DFT results

SnSr<sub>2</sub>Se<sub>3</sub> in Immm, No. 71 was studied in r²SCAN+rVV10 shifted to the HSE06 gap, where its index of refraction along a at a wavelength of 589 nm equals 2.95, its index of refraction for b-polarized light (589 nm) equals 6.23 and its refractive index at 589 nm for light polarized along c equals 2.91.